r2SCAN predicts that monoclinic Ba1 O6 Sr2 Te1 [P2₁/c] has a 5p-projected electron count per Ba site in the occupied bands of 5.8, a band center ε_5p − E_VBM of occupied Ba states of -10.74 eV, a 5s-projected electron count per Te site in the occupied bands of 0.7, a band center ε_5s − E_VBM of occupied Te states of -8.59 eV, a 5p-projected electron count per Te site in the occupied bands of 1.2 and a band center ε_5p − E_VBM of occupied Te states of -4.60 eV.
r2SCAN+rVV10 shifted to the HSE06 gap gives CsYCoSe3 [Cmcm] a calculated blueshift of the absorption onset from the bandgap of 0.13 eV, a direct absorption onset at α = 10 μm⁻¹ of 2.59 eV, an optical absorption coefficient for vertical transitions at a wavelength of 589 nm of 0.00 per μm and a photovoltaic efficiency limit of a 0.5 μm film from direct optical transitions of 14.3 %.
r2SCAN gives orthorhombic Ba1 Cu1 O2 [Cmcm] (at 600 K) a frequency ω at which the normalized cumulative κ_L of 100 nm grains reaches 50% of 68 1/cm and a frequency ω at which the normalized cumulative κ_L of 100 nm grains reaches 90% of 250 1/cm.
r2SCAN gives tetragonal Ca2 Mg1 O1 Sc1 [P4/mmm] an interband part of Im ε(ω) at a photon energy of 3 eV of 8.7 and an interband part of Im ε(ω) at a photon energy of 5 eV of 2.6.
r2SCAN+U gives cubic In2 O7 V2 [Fd3̄m] a volume of 10.8 Å³ per atom.
r2SCAN+rVV10 predicts that monoclinic Br1 Po1 Rh1 [C2/m] has an out-of-plane distance between a layer's outermost nuclei of 2.96 angstrom, an interlayer spacing in the crystal of 5.92 angstrom and a min. interlayer contact length of 3.77 angstrom.
LDA gives monoclinic Co1 Te5 [P2/m] (at 3 GPa) a frequency of the lowest Γ-point optical mode (negative values denote imaginary frequencies) of -53.77 1/cm.
r2SCAN predicts that orthorhombic La1 P5 Y4 [Immm] has a d_NN(Y–P) of 2.84 angstrom and a d_NN(La–P) of 2.89 angstrom.